Computed values

r²SCAN gives NbIrP (P-62m) a bare conduction-electron plasma energy E_p of 2.17 eV, an unscreened plasma energy (minimum over polarisation directions) of 2.12 eV, an energy of the lowest plasmon mode of 23.04 eV, an opaque-surface solar absorptance α_sol of 46 %, a T_lum (film thickness 10 nm) of 22 % and a hyperbolic bandwidth of 0.00 eV.